Calculated properties

TiAsH (P-6m2), (10-11) surface | r2SCAN+rVV10 | surface energy per unit area 1.56 J m⁻²
LiC4 (R-3m) | r2SCAN+rVV10 | ΔHf 0.08 eV atom⁻¹
Ba5O3Se2 (Immm) | r2SCAN+rVV10 with the gap of HSE06, with independent particles | 193 nm k value of the film 1.17 | refractive index n of the film at 193 nm 2.42
alpha-Na3AlH6 | r2SCAN | bulk modulus K 33 GPa
GaAl4P2As3 (R3m), (11-20) face, d_slab = 7.9 Å | LDA (remark: doubtful: it includes the strain energy of another functional's geometry) | surface energy per unit area 0.92 J m⁻²
In0.25Al0.75As0.4375Sb0.5625/AlSb on Al0.4375Ga0.5625Sb(001) | HSE06 with spin–orbit coupling | barrier height for electrons going from In0.25Al0.75As0.4375Sb0.5625 to AlSb 0.240 eV | barrier height for holes going from In0.25Al0.75As0.4375Sb0.5625 to AlSb -0.075 eV | theoretical band gap of In0.25Al0.75As0.4375Sb0.5625 1.329 eV | theoretical band gap of AlSb 1.494 eV
Sr2MnZrS5 (Cmc21) | r2SCAN and PBEsol+U (remark: signs depend on the cell's orientation) | piezoelectric stress coefficient e15 0.29 C/m2 | piezoelectric stress coefficient e24 0.10 C/m2 | piezoelectric stress coefficient e31 0.27 C/m2 | piezoelectric stress coefficient e32 0.45 C/m2 | piezoelectric stress coefficient e33 0.95 C/m2
AgSO3 (C2/m) | r2SCAN+D3(BJ) | average S-site bond length (3 nearest neighbors) 1.510 Å
Fe2RhO6 (P42/mnm) | r2SCAN+U | Fe local moment 3.69 μ_B | Rh local moment -0.73 μ_B
Sc2NiCu (P4/mmm) | r2SCAN | free-carrier plasma energy without interband screening 6.12 eV | lowest unscreened intraband plasma energy over electric-field directions 5.99 eV | lowest volume plasmon energy Ep 13.23 eV | plasmonic figure of merit −ε′/ε″ at 633 nm 0.11 | solar absorptance αs (opaque) 40 % | visible light transmission (VLT) through a 10 nm film 49 %
Ag2AuF (R3m) | HSE06 | theoretical energy gap including spin-orbit interaction 0.00 eV
CoPSe (Pbca), (1 0 0) face, PSe termination above Co, from the bulk band edges | r2SCAN | valence band maximum below the vacuum level 5.46 eV
Y2HfNbSi2 (P-4m2), cell parameters taken from Y2TaNbSi2 | r2SCAN | electronic DOS in a window of about ±0.2 eV centered on the Fermi energy 0.837 states/eV per atom | Drude ħω_p (rms average over x, y and z) 2.716 eV | Drude plasma frequency for light polarized in the basal plane 2.918 eV | Drude plasma frequency for light polarized along c 2.257 eV | ⟨ρλ⟩ (orientational average) 21.47 10⁻¹⁶ Ω m² | in-plane ρ0 × λ (⊥ c) 17.88 10⁻¹⁶ Ω m²
CaRh5P2 (Immm) | r2SCAN | elastic stiffness C11 250 GPa | elastic stiffness C12 120 GPa | elastic stiffness C13 130 GPa | elastic stiffness C22 341 GPa | elastic stiffness C23 160 GPa | elastic stiffness C33 229 GPa
inverse spinel Mg2SnO4 (Imma) | GW (G0W0 from r2SCAN) | theoretical smallest direct band-gap energy Eg,dir 5.49 eV | quasiparticle residue at the top of the valence band 0.79 | Z(CBM) 0.85 | theoretical energy gap including spin-orbit interaction 5.49 eV | theoretical lowest direct energy gap with spin–orbit effects 5.49 eV
ScMg2Zn3 (P-3m1) | r2SCAN | theoretical E_gap 0.00 eV
CsV3O6(TeO3)2 (P63) | r2SCAN | E_hull 4 meV per atom | atomization energy per atom 5.00 eV atom⁻¹ | density 4.68 g/cm³ | SOC-corrected formation energy -2.035 eV atom⁻¹
Sn4GeTe4Se (R3m) | HSE06 with spin–orbit coupling | thermoelectric power of the undoped crystal at 600 K -58 μV/K | thermoelectric power of the undoped crystal at 900 K -43 μV/K
Sr2Ag17 (R-3m) | r2SCAN | visible light transmission (VLT) through a 10 nm film 50 % | bandwidth of hyperbolic dispersion 0.00 eV | mean imaginary part of the interband dielectric function from 800 to 2500 nm 39
Ba2Co(BO3)2 (C2/m) | r2SCAN+U | electron density-of-states effective mass 19 m₀ | effective density of states at the conduction band edge at 300 K 2.1e+21 cm⁻³ | CB1–CB2 separation within the CBM spin channel 0.04 eV | hole effective mass 17 m₀ | hole density-of-states effective mass 13 m₀ | VB effective density of states at 300 K 1.2e+21 cm⁻³
Ra2SrCl6 (Immm) | r2SCAN+rVV10 | theoretical lowest direct energy gap with spin–orbit effects 5.71 eV
RbMnScF6 (P312) | r2SCAN+U | Vzz(Rb) -2.10 ×10²¹ V/m² | EFG asymmetry parameter η at the Rb site 0.00 | unsigned quadrupole coupling constant (QCC) of Rb 6.79 MHz | highest ν_NQR(Rb) 3.40 MHz | Vzz(Mn) 1.62 ×10²¹ V/m² | EFG asymmetry parameter η at the Mn site 0.00
NaGdP4O12 (P21/c) | r2SCAN | gadolinium 5d occupation number per atom 1.1 | Gd 5d-band center vs. VBM (occupied states) -3.42 eV | gadolinium 4f occupation number per atom 7.0 | Gd 4f-band center vs. VBM (occupied states) -1.94 eV | phosphorus 3p occupation number per atom 1.1 | P 3p-band center vs. VBM (occupied states) -5.52 eV
CsCaICl2 (P4/mmm) | r2SCAN+rVV10 | ΔHf -2.38 eV atom⁻¹